monoclinic C4S6 [P2_1/c] by SevenNet-0+D3(BJ) (machine-learned potential) => unit cell volume (20 atoms) 353.0 Å³
trigonal Zn3Cd2MgO6 [P3m1] by MACE-MPA-0 (machine-learned potential) => unit cell volume (12 atoms) 165.5 Å³